First-principles data

According to BEEF-vdW, TlAg8 in #139 has a unit cell volume (Z = 2) of 352.2 Å³.

At the PET-OMat-S (machine-learned potential) level, NiZn2O3 in #164 shows a conventional cell volume of 59.52 Å³ and a number of formula units Z of 1.